Simulation summary

compound & space group & method & result \\
\hline
Li₂AgNiF₆ & P1 & r2SCAN+U & mean spins with what they induce (Ag) 1 μB; mean spins with what they induce (Ni) 2 μB \\
Sr3Ni2O6 & I4/mmm & DFT-r2SCAN & mean spins with what they induce (Ni) 0.97 μB \\